DFT results

DFT-PBEsol gives orthorhombic IrPTe (Pmn21, #31) (remark: doubtful: the gap is so narrow that the bands may be inverted) a hole effective mass m_h* harmonically averaged over directions of 0.267 m_e.

DFT-r2SCAN predicts that monoclinic Cs2Ag2HfSe2S2 (C2, #5) has a hole effective mass m_h* harmonically averaged over directions of 0.871 m_e, a highest zone-center phonon frequency of the computed cell of 356.1 cm-1 and an alloy formation enthalpy from the C222 parent compounds Cs2Ag2HfSe4 and Cs2Ag2HfS4 of 1.034 meV/atom.

rev-vdW-DF2 predicts that orthorhombic POCl3 (Pmn21, #31) (remark: doubtful) has a hole effective mass m_h* harmonically averaged over directions of 2.453 m_e.

r²SCAN+D4 gives BeZn2CdSe4 (P-42m) a hole effective mass m_h* harmonically averaged over directions of 0.328 m_e, a highest zone-center phonon frequency of the computed cell of 439.8 cm-1 and an alloy formation enthalpy from the P-43m parent compounds BeZn3Se4 and BeCd3Se4 of 15.92 meV/atom.

BEEF-vdW gives In2CN2O2 (P63/mmc) (remark: doubtful) a hole effective mass m_h* harmonically averaged over directions of 1.581 m_e.

MS1 gives tetragonal Rb2TiBr4Cl2 (I4/mmm, #139) (remark: doubtful) a hole effective mass m_h* harmonically averaged over directions of 1.296 m_e.

r²SCAN+rVV10 predicts that trigonal Cd2Mg6S5Te3 (P3m1, #156) (-0.5% biaxial strain in the (0001) plane) has a hole effective mass m_h* harmonically averaged over directions of 0.375 m_e.

DFT-HSE06 predicts that orthorhombic Pb3SnS2Se2 (Cmmm, #65) (remark: doubtful: the gap is so narrow that the bands may be inverted) has a hole effective mass m_h* harmonically averaged over directions of 0.073 m_e.

DFT-HSE06 predicts that rhombohedral KLi3AgNBr2 (R3m, #160) has a hole effective mass m_h* harmonically averaged over directions of 0.176 m_e.

mTASK gives orthorhombic BaTiO3 (Amm2, #38) (+1.5% shear strain between [010] and [100]) (remark: doubtful) a hole effective mass m_h* harmonically averaged over directions of 1.446 m_e.

MVS gives tetragonal Mg2Cd2ZnSe5 (I-4m2, #119) a hole effective mass m_h* harmonically averaged over directions of 0.525 m_e.

DFT-r2SCAN gives hexagonal RbAlSi (P63/mmc, #194) a hole effective mass m_h* harmonically averaged over directions of 0.249 m_e.

GLLB-SC predicts that tetragonal Tl2CdSiS4 (I-42m, #121) (on the lattice of Tl2CdGeS4) has a hole effective mass m_h* harmonically averaged over directions of 0.942 m_e.

DFT-PBEsol predicts that orthorhombic InGa4P2As3 (Imm2, #44) (-4.5% biaxial strain in the (001) plane) has a hole effective mass m_h* harmonically averaged over directions of 0.118 m_e, an E_strained − E_unstrained of 36.41 meV/atom and a half-trace of the in-plane stress tensor (compression negative) of -5.968 GPa.

DFT-PBEsol gives MgN6 (Fddd) (remark: doubtful) a hole effective mass m_h* harmonically averaged over directions of 3.657 m_e.

DFT-PBEsol predicts that CdZnTe2 (Pna21) (-3.6% uniaxial strain along [001], other dimensions held) has a hole effective mass m_h* harmonically averaged over directions of 0.186 m_e, an E_strained − E_unstrained of 11.42 meV/atom and a stress along the uniaxial loading direction (positive for tension) of -3.258 GPa.